Computed values

Y0.125Gd0.875AlO3 [Pnma], substitutionally disordered alloy / DFT (r2SCAN) / interaction parameter Ω: 0.035 eV per shared site / mass per unit volume: 7.18 g/cm^3 / excess volume relative to Vegard's law: 0.0 %